First-principles data

r2SCAN meta-GGA run on rock salt gadolinium phosphide finished: elastic stiffness C11 = 201 GPa, elastic stiffness C12 = 27.1 GPa, elastic stiffness C44 = 47.8 GPa
r2SCAN+rVV10 run on Cs3SbS3 in P213 finished: elastic stiffness C11 = 23.9 GPa, elastic stiffness C12 = 10.6 GPa, elastic stiffness C44 = 6.0 GPa
r2SCAN meta-GGA run on magnesium sulfite in R-3 finished: elastic stiffness C15 = 2.0 GPa
r2SCAN meta-GGA run on Zr2VS4 in C2/m finished: elastic stiffness C11 = 172 GPa, elastic stiffness C12 = 56.7 GPa, elastic stiffness C13 = 31.4 GPa, elastic stiffness C22 = 159 GPa, elastic stiffness C23 = 39.2 GPa, elastic stiffness C33 = 170 GPa
r2SCAN+rVV10 run on C6H18N4O4 in P21/c finished: elastic stiffness C11 = 55.3 GPa, elastic stiffness C12 = 11.6 GPa, elastic stiffness C13 = 14.5 GPa, elastic stiffness C22 = 19.0 GPa, elastic stiffness C23 = 13.5 GPa, elastic stiffness C33 = 20.2 GPa
r2SCAN meta-GGA run on Y2Pd2Si in C2/c finished: elastic stiffness C46 = 7.7 GPa
r2SCAN meta-GGA run on CuIrO4 in Cmmm finished: elastic stiffness C44 = 96.2 GPa, elastic stiffness C55 = 80.1 GPa, elastic stiffness C66 = 36.4 GPa
r2SCAN meta-GGA run on Zr6NS in R32 finished: elastic stiffness C11 = 200 GPa, elastic stiffness C12 = 88.9 GPa, elastic stiffness C13 = 92.0 GPa, elastic stiffness C33 = 177 GPa, elastic stiffness C44 = 46.7 GPa, elastic stiffness C14 = -11.5 GPa
r2SCAN meta-GGA run on Co2Ni5Pt5 in C2/m finished: elastic stiffness C46 = -2.8 GPa
r2SCAN+U run on CaV4O8 in Cm finished: elastic stiffness C44 = 39.0 GPa, elastic stiffness C55 = 41.4 GPa, elastic stiffness C66 = 68.6 GPa, elastic stiffness C15 = -25.3 GPa, elastic stiffness C25 = -14.8 GPa, elastic stiffness C35 = -16.5 GPa
r2SCAN meta-GGA run on SrCa2Au in Pnma (remark: elastically unstable) finished: elastic stiffness C44 = -1.0 GPa, elastic stiffness C55 = 13.8 GPa, elastic stiffness C66 = 13.8 GPa
r2SCAN meta-GGA run on La4IrPt2 in C2/m finished: elastic stiffness C44 = 17.3 GPa, elastic stiffness C55 = 8.9 GPa, elastic stiffness C66 = 22.4 GPa, elastic stiffness C35 = 5.9 GPa